formula, space group, functional, net magnetic moment (non-collinear calculation) [μB per formula unit]
NaCa3MgAlIr2O12, "I4_1/a, #88", "r2SCAN, by a search for non-collinear orders", 0.66
CaMn3O4, "I-42m, #121", "r2SCAN, by a search for non-collinear orders", 0.65